| formula | symmetry | method | result |
|---|---|---|---|
| Ba5Br5P | C2/m | r²SCAN+rVV10 | NN Ba–P separation 3.09 Å; NN Ba–Br separation 3.24 Å |
| GeLiNaSe3 | Cmcm | r²SCAN+rVV10 | NN Ge–Se separation 2.29 Å; NN Li–Se separation 2.75 Å; NN Na–Se separation 3.06 Å |